DFT results

hexagonal La$_{3}$WO$_{6}$(BO$_{3}$) in P6$_{3}$ was studied in r2SCAN meta-GGA, where its spontaneous electric polarisation (P$_{s}$) equals 37.3 μC cm⁻², its upper bound on the polarization switching barrier equals 19.3 meV per atom, its upper bound on the polar well depth equals 19.3 meV per atom, its upper bound on the ideal switching field equals 11.3 MV/cm and its excess energy of the non-polar reference phase over the polar crystal equals 19.3 meV per atom.